DFT results

[r2SCAN+rVV10] tetragonal Al₂SbTe₄ (P4/nnc), at 600 K: median mean free path (MFP) of heat-conducting phonons = 30 nm, median velocity of the phonons responsible for heat conduction = 1.6 km s⁻¹, median lifetime of heat-carrying phonons = 17 ps
[r2SCAN] tetragonal barium manganese arsenide (I4/mmm), at 300 K: median mean free path (MFP) of heat-conducting phonons = 17 nm, median velocity of the phonons responsible for heat conduction = 1.8 km s⁻¹, median lifetime of heat-carrying phonons = 9.7 ps
[r2SCAN+rVV10] sulvanite-type copper tantalum telluride, at 300 K: median mean free path (MFP) of heat-conducting phonons = 83 nm, median velocity of the phonons responsible for heat conduction = 1.6 km s⁻¹, median lifetime of heat-carrying phonons = 48 ps
[r2SCAN] monoclinic YBi₂InO₆ (P2₁/c), at 600 K: median mean free path (MFP) of heat-conducting phonons = 12 nm, median velocity of the phonons responsible for heat conduction = 2.2 km s⁻¹, median lifetime of heat-carrying phonons = 5.4 ps
[r2SCAN] SrMgSi (Pnma), at 600 K: median mean free path (MFP) of heat-conducting phonons = 22 nm, median velocity of the phonons responsible for heat conduction = 3.1 km s⁻¹, median lifetime of heat-carrying phonons = 6.3 ps
[r2SCAN] tetragonal ordered Sr₀.₈Ca₀.₂O (I4/m), at 300 K: median mean free path (MFP) of heat-conducting phonons = 77 nm, median velocity of the phonons responsible for heat conduction = 3.4 km s⁻¹, median lifetime of heat-carrying phonons = 21 ps
[r2SCAN+U] orthorhombic scandium chromite (Pnma), at 600 K: median mean free path (MFP) of heat-conducting phonons = 7.1 nm, median velocity of the phonons responsible for heat conduction = 4.0 km s⁻¹, median lifetime of heat-carrying phonons = 1.4 ps
[r2SCAN+rVV10] monoclinic ordered Ba₃Sb₀.₅P₁.₅ (P2₁/m), at 300 K: median mean free path (MFP) of heat-conducting phonons = 16 nm, median velocity of the phonons responsible for heat conduction = 1.4 km s⁻¹, median lifetime of heat-carrying phonons = 10 ps
[r2SCAN] conichalcite calcium copper arsenate hydroxide, at 600 K: median mean free path (MFP) of heat-conducting phonons = 8.9 nm, median velocity of the phonons responsible for heat conduction = 3.0 km s⁻¹, median lifetime of heat-carrying phonons = 2.9 ps
[r2SCAN] monoclinic GeNb₂O₆ (Cc), at 300 K: median mean free path (MFP) of heat-conducting phonons = 40 nm, median velocity of the phonons responsible for heat conduction = 3.1 km s⁻¹, median lifetime of heat-carrying phonons = 12 ps
[r2SCAN] Ti2GaN (P63/mmc), at 600 K: median mean free path (MFP) of heat-conducting phonons = 15 nm, median velocity of the phonons responsible for heat conduction = 3.6 km s⁻¹, median lifetime of heat-carrying phonons = 4.4 ps
[r2SCAN] cubic Mg₆ZrO₈ (Fm-3m), at 600 K: median mean free path (MFP) of heat-conducting phonons = 21 nm, median velocity of the phonons responsible for heat conduction = 4.9 km s⁻¹, median lifetime of heat-carrying phonons = 3.2 ps
[r2SCAN+U] rhombohedral Ba₃FeRhO₆ (R-3c), at 300 K: median mean free path (MFP) of heat-conducting phonons = 32 nm, median velocity of the phonons responsible for heat conduction = 2.7 km s⁻¹, median lifetime of heat-carrying phonons = 9.7 ps
[r2SCAN] trigonal ordered Ge₀.₂₅Si₀.₇₅O₂ (P3₂21), at 600 K: median mean free path (MFP) of heat-conducting phonons = 21 nm, median velocity of the phonons responsible for heat conduction = 3.7 km s⁻¹, median lifetime of heat-carrying phonons = 5.7 ps
[r2SCAN] monoclinic Ba₃Sr₂Si₂N₆ (C2/c), at 600 K: median mean free path (MFP) of heat-conducting phonons = 6.8 nm, median velocity of the phonons responsible for heat conduction = 2.0 km s⁻¹, median lifetime of heat-carrying phonons = 3.8 ps
[r2SCAN] monoclinic MnCrVS₄ (Cm), at 600 K: median mean free path (MFP) of heat-conducting phonons = 9.4 nm, median velocity of the phonons responsible for heat conduction = 3.2 km s⁻¹, median lifetime of heat-carrying phonons = 2.7 ps
[r2SCAN] antiperovskite Ca3BiN (Pm-3m), at 600 K: median mean free path (MFP) of heat-conducting phonons = 3.8 nm, median velocity of the phonons responsible for heat conduction = 2.6 km s⁻¹, median lifetime of heat-carrying phonons = 3.3 ps
[r2SCAN+rVV10] rhombohedral lead(II) zirconate (R-3), at 600 K: median mean free path (MFP) of heat-conducting phonons = 18 nm, median velocity of the phonons responsible for heat conduction = 2.1 km s⁻¹, median lifetime of heat-carrying phonons = 7.5 ps
[r2SCAN] primitive-mixed CuAu copper zinc tin sulphide, at 300 K: median mean free path (MFP) of heat-conducting phonons = 170 nm, median velocity of the phonons responsible for heat conduction = 2.6 km s⁻¹, median lifetime of heat-carrying phonons = 69 ps
[r2SCAN] rhombohedral calcium nitride bromide (R-3m), at 300 K: median mean free path (MFP) of heat-conducting phonons = 14 nm, median velocity of the phonons responsible for heat conduction = 2.9 km s⁻¹, median lifetime of heat-carrying phonons = 5.9 ps
[r2SCAN] orthorhombic zinc silicon nitride, at 300 K: median mean free path (MFP) of heat-conducting phonons = 690 nm, median velocity of the phonons responsible for heat conduction = 4.7 km s⁻¹, median lifetime of heat-carrying phonons = 130 ps
[r2SCAN] rhombohedral Zn₃GaCr₈S₁₆ (R3m), at 600 K: median mean free path (MFP) of heat-conducting phonons = 82 nm, median velocity of the phonons responsible for heat conduction = 3.3 km s⁻¹, median lifetime of heat-carrying phonons = 18 ps
[r2SCAN] hexagonal KZn₄SbO₇ (P6₃mc), at 300 K: median mean free path (MFP) of heat-conducting phonons = 28 nm, median velocity of the phonons responsible for heat conduction = 2.9 km s⁻¹, median lifetime of heat-carrying phonons = 10 ps
[r2SCAN+rVV10] monoclinic barium orthothiosilicate (P2₁/m), at 300 K: median mean free path (MFP) of heat-conducting phonons = 23 nm, median velocity of the phonons responsible for heat conduction = 2.0 km s⁻¹, median lifetime of heat-carrying phonons = 9.7 ps
[r2SCAN] monoclinic LiSrC₃O₃N₃ (C2/c), at 600 K: median mean free path (MFP) of heat-conducting phonons = 6.4 nm, median velocity of the phonons responsible for heat conduction = 2.7 km s⁻¹, median lifetime of heat-carrying phonons = 1.9 ps
[r2SCAN] L12 Mn3Ge (Pm-3m), at 600 K: median mean free path (MFP) of heat-conducting phonons = 6.4 nm, median velocity of the phonons responsible for heat conduction = 2.4 km s⁻¹, median lifetime of heat-carrying phonons = 2.5 ps
[r2SCAN] cubic Zn₃BeS₄ (P-43m), at 300 K: median mean free path (MFP) of heat-conducting phonons = 160 nm, median velocity of the phonons responsible for heat conduction = 3.1 km s⁻¹, median lifetime of heat-carrying phonons = 47 ps
[r2SCAN+U] Sr3MnTi2O9 (P-3m1), at 300 K: median mean free path (MFP) of heat-conducting phonons = 4.8 nm, median velocity of the phonons responsible for heat conduction = 4.0 km s⁻¹, median lifetime of heat-carrying phonons = 1.2 ps
[r2SCAN+U] trigonal SrMn(PO₄)₂ (P-3), at 300 K: median mean free path (MFP) of heat-conducting phonons = 2.8 nm, median velocity of the phonons responsible for heat conduction = 2.8 km s⁻¹, median lifetime of heat-carrying phonons = 1.1 ps
[r2SCAN+rVV10] MnSbSe4 (C2/m), at 300 K: median mean free path (MFP) of heat-conducting phonons = 44 nm, median velocity of the phonons responsible for heat conduction = 2.2 km s⁻¹, median lifetime of heat-carrying phonons = 17 ps
[r2SCAN+rVV10] orthorhombic K₂LiInBi₂ (Ibam), at 300 K: median mean free path (MFP) of heat-conducting phonons = 28 nm, median velocity of the phonons responsible for heat conduction = 1.3 km s⁻¹, median lifetime of heat-carrying phonons = 18 ps
[r2SCAN] tetragonal tantalum(III) nitride (I4₁md), at 600 K: median mean free path (MFP) of heat-conducting phonons = 240 nm, median velocity of the phonons responsible for heat conduction = 2.7 km s⁻¹, median lifetime of heat-carrying phonons = 71 ps